Computed values

With r2SCAN+rVV10, we obtain for triclinic PtB₂S₄O₁₆ (1̄11) in P1̄ (terminated by O over BO) an outward displacement of the outermost O atoms relative to the slab centre of -0.12 Å.